First-principles data

Within r2SCAN meta-GGA, Rb$_{2}$CaBr$_{4}$ in I4/mmm, #139 is found to have a volume of the conventional unit cell (Z = 2) of 550.1 Å³. Within LAK, RbBiGeS4 in P21/c is found to have a volume of the conventional unit cell of 819.6 Å³ and a number of formula units Z of 4. Within DFT (PBEsol), IrCoAl2 in Fm-3m is found to have a volume of the conventional unit cell of 198.6 Å³ and a number of atoms in the cell of 16. TlHgAlF6 in Imma was studied in r2SCAN meta-GGA, where its volume of the conventional unit cell (36 atoms) equals 537.8 Å³. Within r2SCAN meta-GGA, CoPd$_{3}$Zr$_{2}$Si$_{4}$ in C222, #21 is found to have a volume of the conventional unit cell of 305.4 Å³ and a number of atoms in the cell of 20. Within DFT (PBEsol), Na5Cl3Br2 in Immm is found to have a volume of the conventional unit cell (20 atoms) of 470.9 Å³. PbSc$_{2}$B$_{2}$S$_{7}$ in R32, #155 was studied in r2SCAN meta-GGA, where its volume of the conventional unit cell (hexagonal axes, Z = 3) equals 1075 Å³. Tl$_{2}$CeU$_{2}$S$_{6}$ in C2/m, #12 was studied in r²SCAN+rVV10, where its volume of the conventional unit cell (Z = 2) equals 646.6 Å³. Within r2SCAN meta-GGA, Ba$_{2}$LaCu$_{3}$O$_{7}$ in Pmmm, #47 is found to have a volume of the conventional unit cell of 179.1 Å³ and a number of formula units Z of 1. Within r2SCAN meta-GGA, HfTi$_{2}$TaSi$_{8}$ in Pm, #6 is found to have a volume of the conventional unit cell of 178.3 Å³ and a number of atoms in the cell of 12. MgTa3C in Pm-3m was studied in PET-MAD-S 1.6 (machine-learned potential), where its volume of the conventional unit cell (Z = 1) equals 79.69 Å³. Within PET-OMat-S (machine-learned potential), PbCdSe$_{2}$ in Pmn2$_{1}$, #31 is found to have a volume of the conventional unit cell (Z = 2) of 225.2 Å³. Hf2MnRh in P4/mmm was studied in DFT-LDA, where its volume of the conventional unit cell equals 60.93 Å³ and its number of formula units Z equals 1. In2Ga2P3Sb in P3m1 was studied in GFN1-xTB (tight binding), where its volume of the conventional unit cell equals 204.2 Å³ and its number of atoms in the cell equals 8. Within DFT (PBE), Mo12CoPtAl2 in Fm-3 is found to have a volume of the conventional unit cell (64 atoms) of 975.5 Å³. Within r2SCAN meta-GGA, Nb$_{5}$Ga$_{3}$ in I4/mcm, #140 is found to have a volume of the conventional unit cell (Z = 4) of 537.9 Å³ and a volume per atom of 16.81 Å³. Within SevenNet-l3i5 (machine-learned potential), HfTiGe$_{2}$Si$_{2}$ in C2, #5 is found to have a volume of the conventional unit cell of 193.9 Å³, a number of formula units Z of 2 and a volume per atom of 16.16 Å³. Within r2SCAN meta-GGA, LiCa$_{2}$PSe in P4/mmm, #123 is found to have a volume of the conventional unit cell (5 atoms) of 131.0 Å³. Within r2SCAN meta-GGA, AgAlS$_{2}$ in P$\bar{4}$m2, #115 is found to have a volume of the conventional unit cell of 84.72 Å³ and a number of atoms in the cell of 4. Within PET-OMAD-S (machine-learned potential), IrInBi in F$\bar{4}$3m, #216 is found to have a volume of the conventional unit cell of 272.5 Å³ and a number of atoms in the cell of 12. Within DFT (PBEsol), Fe$_{4}$Co$_{3}$Ni in I4/mmm, #139 is found to have a volume of the conventional unit cell (Z = 2) of 175.6 Å³ and a volume per atom of 10.98 Å³. Within DFT (PBEsol), ScTiCu in P4/nmm, #129 is found to have a volume of the conventional unit cell of 100.9 Å³ and a number of atoms in the cell of 6. NiIr$_{2}$Se$_{4}$ in C2/m, #12 was studied in r2SCAN meta-GGA, where its volume of the conventional unit cell equals 265.4 Å³ and its number of formula units Z equals 2. Y$_{4}$PdCu$_{2}$Zn in R$\bar{3}$m, #166 was studied in HISS+SOC, where its volume of the conventional unit cell (hexagonal axes, Z = 3) equals 525.1 Å³ and its volume per atom equals 21.88 Å³.